With Boltzmann equation in PET-OMat, on a structure that the potential relaxed and DFT didn't, we obtain for CsMnGaF₇ [C2] (temperature: 300) (remark: without scattering by spins) a mean lattice thermal conductivity κL at room temperature (BTE, machine learning potential) of 1.05 W m⁻¹ K⁻¹, a MLIP-BTE lattice thermal conductivity κL in the best-conducting direction at room temperature of 1.37 W m⁻¹ K⁻¹, a lattice thermal conductivity along the least conductive direction at room temperature (BTE, machine-learned potential) of 0.51 W m⁻¹ K⁻¹, a max-to-min anisotropy ratio of the phonon thermal conductivity at room temperature from BTE calculations with a machine-learned force field of 2.71, an average isotopically pure lattice thermal conductivity at room temperature (BTE, machine-learning potential) of 1.05 W m⁻¹ K⁻¹ and a κL along a at room temperature (MLIP, BTE) of 1.33 W m⁻¹ K⁻¹.

Calculations on InScAl₂Sb₄ [I-4] with HISS yield a volume per atom of 32 Å^3/atom.

Calculations on conduction electrons in BaWO₄ [Cmcm] with r²SCAN+SOC yield a maximum PF/τ at room temperature of 7.5 ×10¹⁰ W/(m K² s), a maximum PF/τ at 600 K of 20 ×10¹⁰ W/(m K² s) and a maximum PF/τ at 900 K of 34 ×10¹⁰ W/(m K² s).

With r2SCAN, we obtain for Tb₃Si₂O₆Cl₅ [C2/m] a number of 5d electrons per terbium atom in filled states of 1.2, a centre of gravity of the occupied Tb 5d states with respect to the top of the valence band of -2.21 eV, a number of 3p electrons per silicon atom in filled states of 0.9, a centre of gravity of the occupied Si 3p states with respect to the top of the valence band of -4.42 eV, a number of 2p electrons per oxygen atom in filled states of 5.1 and a centre of gravity of the occupied O 2p states with respect to the top of the valence band of -2.57 eV.

With r²SCAN+rVV10 shifted to the HSE06 gap, we obtain for ordered ZnBr₀.₅Cl₁.₅ [Pmm2] a refractive index in the long-wavelength limit of 1.81, an electronic part of the relative permittivity (εel) of 3.26, a 589 nm refractive index of 1.84, a birefringence Δn at long wavelengths of 0.028, a double refraction for 589 nm light of 0.032 and an Abbe no. of 38.

With HSE06, we obtain for CdNiGa4O8 [R3m] a magnitude of the largest Ni magnetic moment within atomic spheres of 1.69 μ_B.

Calculations on TiCo₃Pd₅ [Imm2] with PBEsol+DMFT yield a largest screened d-shell local moment in the paramagnetic phase of 1.822 μ_B and a maximum equal-time d-shell moment of 1.949 μ_B.

With PBEsol, we obtain for zircon-type LaVO₄ (1.5 GPa) a lowest optical-branch frequency at the BZ center (negative for an imaginary mode) of 69.70 cm^-1, an average high-frequency dielectric constant of 4.281, a long-wavelength refractive index n∞ averaged over polarisation directions of 2.069 and a linear birefringence (e-ray index minus o-ray index) of 0.226.

Calculations on the (110) surface of NpPd3 [Pm-3m] (ending in half a plane of Pd over NpPd) with r2SCAN yield a WF of 3.7 eV.

Calculations on MgMn₂Ni₉ [P4/mmm] with r2SCAN yield an imaginary part of the dielectric constant due to interband transitions at 3 eV of 15 and an imaginary part of the dielectric constant due to interband transitions at 5 eV of 7.7.

With r²SCAN+rVV10, we obtain for C₇H₁₄ClN₁₀NdO₆ [P-1] an average electron effective mass of 15.00 m₀.

Calculations on BaSrSi4 [Pnma] with r2SCAN yield a mh* (∥ a) of 0.56 m₀, a hole effective mass along b of 1.1 m₀ and a c-axis hole effective mass of 1.1 m₀.

Calculations on the Sr₃Mg₂Cu₂Sb₄ (10-10) surface [P-3m1] (terminated by a half-occupied layer of Sr over MgCuSb₂) with r²SCAN+rVV10 yield an isotropic part of the surface stress tensor (positive for tension) of -0.3 N/m.

With PBEsol, we obtain for a neutral Cd monovacancy (next to 2 S and 2 Se) in ordered CdS₀.₂₅Se₀.₇₅ [Amm2] (32-atom cell, μi = μi(pure element)) an E_form of 3.5 eV.

Calculations on the ordered Mg₀.₅Cd₀.₅ (100) surface [Pmma] (terminated by MgCd over MgCd) with r2SCAN yield a WF of 4.0 eV.

Calculations on YCuOS [R-3m] with HSE06 (remark: doubtful) yield an average electron effective mass of 0.39 m₀.

With HSE06, we obtain for MgCoTeO₆ [P312] a calculated smallest direct gap of 2.59 eV and a calculated energy gap including spin-orbit interaction of 2.58 eV.

With r2SCAN, we obtain for Ta₃Zn₂N [P4₁32] a magnitude of CQ(Zn) of 9.01 MHz, a highest Zn NQR frequency of 2.70 MHz, a Vzz at the N nucleus of -0.26 ×10²¹ V/m², a N-site field-gradient asymmetry parameter of 0.00, a magnitude of CQ(N) of 0.129 MHz and a highest N NQR frequency of 0.097 MHz.

Calculations on CsFe₂S₃ [Cmcm] (temperature: 600 K) with r²SCAN+rVV10 yield a median group velocity of heat-carrying phonons along the direction of lowest thermal conductivity of 1.2 km s⁻¹ and a median relaxation time τ of the heat carriers in the most thermally resistive direction of 7.1 ps.

Calculations on Ag₂CdSiTeS₃ [Cm] with HSE06+SOC yield an electrical conductivity per relaxation time σ/τ of the undoped material at 900 K of 0.00064 ×10¹⁸ per Ω m s.

With EAM (force field), we obtain for FePt₃Ni₃ [R3m] a GH of 55.70 GPa, a polycrystalline Young's modulus (Hill) of 151.8 GPa, a C11 of 280.8 GPa, a C12 of 154.4 GPa, a C13 of 127.2 GPa and a C33 of 279.3 GPa.

With HSE06, we obtain for a Si dopant on a P site in AgP₁₅ [P-1] (lattice site 2i, frac. coords [0.37, 0.55, 0.63]) an E(0/1−) - E_VBM of 0.69 eV and an E_CBM - E(0/1−) of 0.96 eV.

With r²SCAN+SOC, we obtain for SrGa₂P₂ [P2₁/c] a valence-band spin splitting of 0.00 meV, a k-linear spin-splitting coefficient of the valence band of 0.00 eV Å, a conduction-band spin splitting of 0.00 meV and a SOC-induced spin-splitting parameter α (conduction band) of 0.00 eV Å.

Calculations on P42/mnm IrO2(100) on I41/amd HfSiO4(101) with r²SCAN+rVV10 yield a d_min (film–substrate) of 2.09 Å and an interface dipole potential of 2.05 eV.

Calculations on Ba2CePuO6 [P21/c] with r²SCAN+U yield a magnetization of 0.27 T.

With a learned potential, we obtain for amorphous Si58Sr28Y14 oxynitride with 36% N a density (d) of 3.672 g/cm3, an atomic number density ρ0 of 71.05 atoms/nm³ and an average cation CN of 5.178.

With r²SCAN with HSE06 band edges, we obtain for a F monovacancy in Na₅Pr₄Si₄O₁₆F [I-4] (remark: 4f levels left out) an E(1+/0) - E_VBM of 4.89 eV, an E_CBM - E(1+/0) of 1.35 eV, an E(0/1−) - E_VBM of 5.68 eV and an E_CBM - E(0/1−) of 0.56 eV.

Calculations on Ni₃Rh₃Cu [P6₃/m] with r2SCAN yield a Ni 3d PDOS at EF (states/eV/Ni atom) of 1.36, a Rh 4d PDOS at EF (states/eV/Rh atom) of 0.97 and a Cu 3d PDOS at EF (states/eV/Cu atom) of 0.34.

Calculations on Ba2Au4In3Ge [P-4m2] with r2SCAN yield a CIELAB lightness L* of 84, a colour parameter a* of 0.00, a b* value of 6 and a C* of 6.

Calculations on Sr6Sn2NH [Fm-3m] with HSE06 yield a calculated smallest direct gap of 0.54 eV.

With r²SCAN+rVV10, we obtain for the Ge₂SbTe₄ (001) surface [C2/m] (terminated by a half-occupied layer of Ge over Te) a mean E_surf of 0.35 J m-2 and an average of the principal surface stresses (mean of both faces, tension positive) of -0.1 N/m.

Calculations on La₂₄Al₇MoO₄₈ [Cm] with HSE06 yield a calculated band-gap energy of 1.8 eV.